First-principles data

When Al₄(P₂S₆)₃ (space group C2, no. 5) is calculated with r2SCAN+rVV10, the unit cell volume (Z = 2) is 1144 Å³.
When Pt₅Cu (space group Pm, no. 6) is calculated with PET-MAD-S 1.6 (machine-learned potential) (remark: doubtful), the cell volume V is 90.06 Å³ and the number of atoms in the cell is 6.
We ran PET-OMat-S (machine-learned potential) on Li₂TaNbO₆ (space group R-3, no. 148) and found that its cell volume (hexagonal axes) is 328.7 Å³ and its number of atoms in the cell is 30.
When fcc Y (space group Fm-3m, no. 225) is calculated with revTPSS, the volume of the unit cell is 126.9 Å³ and the number of atoms in the cell is 4.
We ran r²SCAN on Al2Si (space group P63/mmc) and found that its unit cell volume is 93.66 Å³, its number of atoms in the cell is 6 and its volume per atom is 15.61 Å³.
When Cl (space group I-43m, no. 217) is calculated with HSE06+D3, the cell volume (16 atoms) is 872.7 Å³.
When W₃Mo (space group R-3m, no. 166) is calculated with MACE-MPA-0 (machine-learned potential), the volume of the unit cell (hexagonal axes) is 191.1 Å³, the number of formula units Z is 3 and the volume per atom is 15.93 Å³.
We ran r²SCAN on SnGeSe4 (space group I-4) and found that its volume of the unit cell is 363.7 Å³ and its number of formula units Z is 2.
We ran PBEsol on Fe2SnSi (space group P-6m2) and found that its volume of the unit cell is 175.8 Å³, its number of formula units Z is 3 and its volume per atom is 14.65 Å³.
We ran PBE on rock-salt SrTe (space group Fm-3m) and found that its cell volume V (8 atoms) is 303.3 Å³.
When Ca₂SbI (space group R-3m, no. 166) is calculated with HSE06, the volume of the conventional unit cell (hexagonal axes, Z = 3) is 422.7 Å³ and the volume per atom is 35.22 Å³.
When Sc6Ru4Ir (space group Imm2) is calculated with BEEF-vdW, the cell volume (Z = 2) is 397.4 Å³.
We ran r²SCAN on LaYFe₂Ge₄ (space group Pm, no. 6) and found that its cell volume V (8 atoms) is 153.5 Å³.
When BaMn₂As₂ (space group I4/mmm, no. 139) is calculated with BLYP, the unit cell volume (10 atoms) is 240.2 Å³.
We ran HSE06 on Ca₂RhAgGa (space group Imm2, no. 44) and found that its volume of the unit cell is 224.9 Å³, its number of formula units Z is 2 and its volume per atom is 22.49 Å³.
We ran MACE-MPA-0 (machine-learned potential) on In₂Ga₂BAs₅ (space group I-4m2, no. 119) and found that its cell volume (20 atoms) is 478.5 Å³.
When RbMg₃ZnPAs₂ (space group Pmm2, no. 25) is calculated with LDA, the volume of the conventional unit cell is 182.8 Å³ and the number of atoms in the cell is 8.
We ran r²SCAN on LuPaRh₂ (space group P2₁/m, no. 11) and found that its conventional cell volume is 164.7 Å³ and its number of atoms in the cell is 8.
We ran PET-OMat-S (machine-learned potential) on Nb2Rh (space group Fmmm) and found that its volume of the unit cell is 202.0 Å³ and its number of atoms in the cell is 12.
When Mg₁₄SiBi (space group Amm2, no. 38) is calculated with SevenNet-l3i5 (machine-learned potential), the unit cell volume is 733.0 Å³ and the number of atoms in the cell is 32.
We ran PBEsol on Cd₃BaO₄ (space group Cmmm, no. 65) and found that its unit cell volume is 235.2 Å³, its number of formula units Z is 2 and its volume per atom is 14.70 Å³.
When CuMg₂WO₆ (space group P2₁/c, no. 14) is calculated with r²SCAN, the cell volume (20 atoms) is 211.2 Å³.
When Sb₄Te₃ (space group R-3m, no. 166) is calculated with rev-vdW-DF2, the conventional cell volume (hexagonal axes, Z = 6) is 1353 Å³.
When CsYTe₂ (space group P-3m1, no. 164) is calculated with PBEsol, the unit cell volume (4 atoms) is 153.2 Å³.